Compound	Symmetry	Functional	Remark	Result
monoclinic GaIrO12W2Y2	Pc, No. 7	r²SCAN	-	cell volume V 418.7 Å³; number of formula units Z 2
tetragonal GaLa2Ni2	P4/mbm, No. 127	r²SCAN	-	unit cell volume 211.5 Å³; number of atoms in the cell 10
rhombohedral AlO6Sc3	R-3, No. 148	r²SCAN	-	unit cell volume (hexagonal axes) 658.8 Å³; number of atoms in the cell 60
trigonal GeSe2 (germanium diselenide)	P-3m1, No. 164	rVV10	-	unit cell volume (Z = 1) 70.71 Å³; volume per atom 23.57 Å³
tetragonal BaHLiO	P4/nmm, No. 129	r²SCAN	-	cell volume 116.8 Å³; number of formula units Z 2
monoclinic BeF5MgNa	C2/c, No. 15	r²SCAN	-	cell volume V 356.2 Å³; number of formula units Z 4; volume per atom 11.13 Å³
hexagonal Nb3S4	P63/m, No. 176	r²SCAN	-	cell volume 272.9 Å³; number of formula units Z 2
tetragonal Ag4Au2NbS8Ta	P-4m2, No. 115	r²SCAN	-	cell volume 436.1 Å³; number of formula units Z 1
orthorhombic Ir2La2Ni	Immm, No. 71	GGA-PBEsol	-	unit cell volume 203.6 Å³; number of atoms in the cell 10
monoclinic CdMg3Ti8	C2/m, No. 12	GGA-PBEsol	-	unit cell volume 433.5 Å³; number of formula units Z 2; volume per atom 18.06 Å³
trigonal CsI6NpV	P312, No. 149	r2SCAN+U	-	volume of the unit cell (9 atoms) 455.0 Å³; volume per atom 50.56 Å³
orthorhombic Ge2SeY3	Immm, No. 71	r²SCAN	-	unit cell volume 300.0 Å³; number of atoms in the cell 12; volume per atom 25.00 Å³
tetragonal Cd2Rh	P4/mmm, No. 123	MACE-MPA-0 (machine-learned potential)	-	unit cell volume 65.82 Å³; number of formula units Z 1
tetragonal Ni2Ta	I4/mmm, No. 139	r²SCAN	-	unit cell volume 77.57 Å³; number of atoms in the cell 6
cubic AgTa7	Im-3m, No. 229	SCAN	-	unit cell volume (Z = 2) 277.1 Å³; volume per atom 17.32 Å³
rhombohedral Bi2Te3 (bismuth(III) telluride)	R-3m, No. 166	PBEsol+D3	-	unit cell volume (hexagonal axes, 15 atoms) 486.6 Å³; volume per atom 32.44 Å³
ZnSnBi2	I-42d	r2SCAN+rVV10	-	unit cell volume 545.2 Å³; number of formula units Z 4
monoclinic GeIrO4	P2/m, No. 10	r²SCAN	-	conventional cell volume (6 atoms) 71.16 Å³
CaCu5-type Cu5Y	-	r²SCAN	-	unit-cell volume 87.24 Å³; number of formula units Z 1
rhombohedral CdSe7Zn6	R3m, No. 160	r²SCAN	-	unit cell volume (hexagonal axes, 42 atoms) 988.8 Å³; volume per atom 23.54 Å³
tetragonal AuRu4Sc5	P4/mmm, No. 123	r²SCAN	-	cell volume V 168.6 Å³; number of formula units Z 1; volume per atom 16.86 Å³
orthorhombic FSeSr	Immm, No. 71	r²SCAN	-	unit cell volume 265.9 Å³; number of atoms in the cell 12
monoclinic AsS (arsenic monosulfide)	C2/c, No. 15	rev-vdW-DF2	-	conventional cell volume (32 atoms) 783.1 Å³; volume per atom 24.47 Å³
rhombohedral AuPt2Sn4	R-3m, No. 166	PET-OMAD-S (machine-learned potential)	-	unit-cell volume (hexagonal axes) 455.0 Å³; number of formula units Z 3
trigonal AsGa2Sb	P3m1, No. 156	PET-MAD-S 1.6 (machine-learned potential)	-	volume of the conventional unit cell (4 atoms) 103.4 Å³
cubic chromium mononitride	-	GGA-PBE	not the ground state	cell volume (8 atoms) 72.43 Å³
orthorhombic Si4TaTi	Amm2, No. 38	TM	-	unit-cell volume 170.2 Å³; number of formula units Z 2
tetragonal Cd3In2P4S4Si2	P-4, No. 81	r²SCAN	-	unit cell volume 352.8 Å³; number of atoms in the cell 15
rhombohedral AsSTh2	R-3m, No. 166	r²SCAN	-	unit cell volume (hexagonal axes) 303.4 Å³; number of formula units Z 3
monoclinic BiNa2SbSe4	P2/m, No. 10	GGA-PBEsol	-	cell volume (8 atoms) 206.9 Å³
PbSb2O6-type manganese antimonate	-	r2SCAN+U	-	unit-cell volume 109.9 Å³; number of atoms in the cell 9; volume per atom 12.21 Å³
tetragonal Ba2Ge3Mg4Sn	P-4m2, No. 115	r²SCAN	-	volume of the unit cell (10 atoms) 257.1 Å³